Simulation summary

At the r2SCAN level, SrNb3O6 [P6322, No. 182] shows a volume of the conventional unit cell (20 atoms) of 285.8 Å³.
At the r2SCAN level, RaPtSi3 [I4mm, No. 107] shows a volume of the conventional unit cell of 207.7 Å³ and a number of atoms in the cell of 10.
At the PBE level, In2Ga2SeTe3 [Fmm2, No. 42] shows a volume of the conventional unit cell of 979.3 Å³, a number of formula units Z of 4 and a volume per atom of 30.60 Å³.
At the PBEsol level, PbBi [P-6m2, No. 187] shows a volume of the conventional unit cell of 60.01 Å³, a number of atoms in the cell of 2 and a volume per atom of 30.01 Å³.
According to r2SCAN, Sr2CuZn [R3m, No. 160] has a volume of the conventional unit cell (hexagonal axes, Z = 3) of 393.7 Å³ and a volume per atom of 32.81 Å³.
At the RPBE level, hexagonal Laves phase TiFe2 (remark: doubtful) shows a volume of the conventional unit cell of 158.8 Å³ and a number of formula units Z of 4.
According to SevenNet-0 (machine-learned potential), mercury selenide [P63/mmc, No. 194] has a volume of the conventional unit cell (4 atoms) of 120.6 Å³.
At the MACE-MPA-0 (a learned potential that was trained on PBE), at its own relaxed structure and not DFT's level, cervantite (antimony tetroxide) shows a volume of the conventional unit cell of 329.8 Å³, a number of atoms in the cell of 24 and a volume per atom of 13.74 Å³.
At the AM05 level, Pb3SnO6 [R-3, No. 148] shows a volume of the conventional unit cell (hexagonal axes) of 450.8 Å³ and a number of atoms in the cell of 30.
According to HSE06+D3, CuHg2GaSe4 [I-42m, No. 121] has a volume of the conventional unit cell (Z = 2) of 391.8 Å³.
According to PET-MAD-S 1.6 (machine-learned potential), Ti6AlSiC4 [P-6m2] has a volume of the conventional unit cell (Z = 1) of 149.1 Å³.
At the r2SCAN level, CuAu3I4 [P-43m, No. 215] shows a volume of the conventional unit cell of 256.1 Å³, a number of atoms in the cell of 8 and a volume per atom of 32.01 Å³.